1. NaSrHfSbO6 (space group F-43m): DFT-r2SCAN energy separation between the two highest valence bands 0.00 eV
2. trigonal TiSnGeO₆ (space group P3̄1c): DFT-r2SCAN energy separation between the two highest valence bands 0.02 eV
3. orthorhombic CsTbZnTeSe₂ (space group Cmcm): r²SCAN+rVV10 energy separation between the two highest valence bands 0.08 eV
4. CsTlPdBr4 (space group Pmmm): r²SCAN+rVV10 energy separation between the two highest valence bands 0.05 eV
5. triclinic BaBi₆O₄(AsO₄)₄ (space group P1̄): DFT-r2SCAN energy separation between the two highest valence bands 0.02 eV
6. monoclinic NdTbCl₃ (space group C2/m): r²SCAN+rVV10 energy separation between the two highest valence bands 0.16 eV
7. orthorhombic SrNdAuTe₃ (space group Cmcm): r²SCAN+rVV10 energy separation between the two highest valence bands 0.00 eV
8. C14H18Cl2N6O6 (space group P-1): r²SCAN+rVV10 energy separation between the two highest valence bands 0.17 eV
9. β-lithium beryllium silicate: DFT-r2SCAN energy separation between the two highest valence bands 0.00 eV
10. CH4N8O4 (space group Pc): r²SCAN+rVV10 energy separation between the two highest valence bands 0.00 eV
11. orthorhombic cobalt phosphoselenide (space group Pca2₁): DFT-r2SCAN energy separation between the two highest valence bands 0.13 eV
12. Ge3Te2Se (space group P3m1): r²SCAN+rVV10 energy separation between the two highest valence bands 0.39 eV